[r2SCAN with HSE06 band edges] trirutile-type Li2GeF6, Ga atom occupying a Ge lattice site (remark: further charges may be stable): zero phonon line (electron capture at charge 0) = 5.57 eV, relaxation energy (electron capture at charge 0) = 2.21 eV, mean phonon energy (electron capture at charge 0) = 47 meV, lower bound on the Huang Rhys factor (electron capture at charge 0) = 46.9, classical barrier to nonradiative capture (electron capture at charge 0) = 1.28 eV, emission peak if radiative (electron capture at charge 0) = 3.36 eV
[hybrid DFT (HSE06)] Mg3B2N4 (C222): net moment = 0.00 μB per atom
[r2SCAN and r2SCAN+rVV10] BaAg2GeTeS3 (P1): highest polar longitudinal frequency = 404 cm-1
[DFT (PBEsol)] YFe4Si2 (P42/mnm): density of states within about 0.4 eV of the Fermi level = 0.879 states/eV per atom, spin polarisation near the Fermi level = -13.58 %, largest spin moment on one atom = 0.945 μB
[hybrid DFT (HSE06)] NaAgMoCl6 (P-31c): sizes of the largest moments within atomic spheres (Mo) = 1.41 μB
[r2SCAN+U] NiPt12O16 (P-1): states at the Fermi level = 0.33 per eV per atom
[r2SCAN with HSE06 band edges] film of NiPb on amorphous ZrO2 (remark: a learned potential made the glass; doubtful): hole barrier = 3.708 eV
[DFT (r2SCAN)] Ag2HgSiTeS3 (Cm) (remark: signs depend on the cell's orientation): second-harmonic coefficient (d11) = 71.5 pm/V, second-harmonic coefficient (d31) = 43.3 pm/V, second-harmonic coefficient (d13) = 36.1 pm/V, second-harmonic coefficient (d33) = 24.6 pm/V, second-harmonic coefficient (d32) = 12.4 pm/V, second-harmonic coefficient (d12) = 11.1 pm/V
[DFT (r2SCAN)] SnGe4Te4Se (R3m): r2SCAN gap without the coupling = 0.60 eV
[DFT (r2SCAN)] TaB (P63/mmc): net moment = 0.00 μB per atom
[r2SCAN0] rock-salt TmTe (Fm-3m), 4f electrons not frozen in the core: spin moment of Tm = 1.02 μB
[r2SCAN+rVV10 shifted to the HSE06 gap] FrCuCl2 (Cmcm): refractive index at 589 nm (along a) = 1.92, refractive index at 589 nm (along b) = 1.88, refractive index at 589 nm (along c) = 1.83
[DFT (r2SCAN)] Ag4Te2S (C2/m): resistivity times mean free path along worst axis = 147 ×10⁻¹⁶ Ω m²
[hybrid DFT (HSE06)] In3Al2P2Sb3 (R3m), (0001) in-plane biaxial strain of +3%, no out-of-plane cell relaxation: calculated band gap = 0.20 eV
[DFT (r2SCAN)] La2Au7Al3 (P2/m) (remark: metallic, and in good metals electrons carry most of the heat): bulk over shear modulus = 2.83, longitudinal sound speed = 3.74 km/s, transverse sound speed = 1.84 km/s, mean sound speed = 2.06 km/s, Debye temperature = 225 K, minimum lattice thermal conductivity = 0.56 W/(m K)
[MACE-MPA-0 (machine-learned potential)] Ga2Se2Te (I41md), +1.5% biaxial strain in the (001) plane, other dimensions held: energy relative to the unstrained cell = 2.529 meV/atom, mean in-plane stress, positive in tension = 0.873 GPa